We ran r2SCAN+rVV10 on TiN (001)/KBr (110) and found that its spacing is 2.96 Å.
When Ag (001)/ScN (001) is calculated with r2SCAN+rVV10, the spacing is 2.54 Å.
When Li (110)/α-cristobalite-type SiO2 (101) is calculated with r2SCAN+rVV10, the spacing is 1.72 Å.
We ran r2SCAN+rVV10 on Sn (100)/polar orthorhombic hafnia-type ZrO2 (210) and found that its spacing is 2.17 Å.
When Pt (001)/K-ended KMgF3 (001) is calculated with r2SCAN+rVV10, the spacing is 2.90 Å.
When Ag(001) on V2O5(001) (shcherbinaite structure) is calculated with r2SCAN+rVV10, the spacing is 1.72 Å.
We ran r2SCAN+rVV10 on Pt (111)/Sr2TiO4 (001) and found that its spacing is 2.57 Å.
When NiAl (110)/LaScO3 (100) is calculated with r2SCAN+rVV10, the spacing is 2.10 Å.
When CuZn (110)/Zr-ended CaZrO3 (010) is calculated with r2SCAN+rVV10, the spacing is 2.42 Å.
We ran r2SCAN+rVV10 on Pt (001)/La2SiO5 (−101) and found that its spacing is 1.88 Å.
When Fe(110) on AlF3(11−20) (rhombohedral trifluoride structure) is calculated with r2SCAN+rVV10, the spacing is 2.11 Å.
When Ta (110)/bixbyite-type In2O3 (110) is calculated with r2SCAN+rVV10, the spacing is 1.22 Å.
When Pt (001)/Ta2C (0001) is calculated with r2SCAN+rVV10, the spacing is 2.09 Å.
We ran r2SCAN+rVV10 on Ir (111)/HfN (001) and found that its spacing is 2.37 Å.
When Rh (111)/SrF2 (111) is calculated with r2SCAN+rVV10, the spacing is 2.38 Å.
When Ti (0001)/graphite-type C (0001) is calculated with r2SCAN+rVV10, the spacing is 1.91 Å.
When Mo(110) on LaPO4(010) (monazite structure) is calculated with r2SCAN+rVV10, the spacing is 1.85 Å.
When Ir (001)/BeO (10−10) is calculated with r2SCAN+rVV10, the spacing is 2.24 Å.
We ran r2SCAN+rVV10 on Mo (110)/NiGe (011) and found that its spacing is 1.93 Å.
We ran r2SCAN+rVV10 on CuZn(110) on Mg-ended KMgF3(001) (cubic perovskite structure) and found that its spacing is 2.68 Å.
When Pt (111)/Mo2N (101) is calculated with r2SCAN+rVV10, the spacing is 1.92 Å.
We ran r2SCAN+rVV10 on Ni (111)/YAlO3 (100) and found that its spacing is 1.74 Å.
When TiAl (101)/SrHfO3 (001) is calculated with r2SCAN+rVV10, the spacing is 1.08 Å.
We ran r2SCAN+rVV10 on Cu(111) on Sn-ended SrSnO3(010) (orthorhombic perovskite structure) and found that its spacing is 1.72 Å.
When Au (111)/BeO (11−20) is calculated with r2SCAN+rVV10, the spacing is 2.95 Å.
When Ti (0001)/YF3 (111) is calculated with r2SCAN+rVV10, the spacing is 1.55 Å.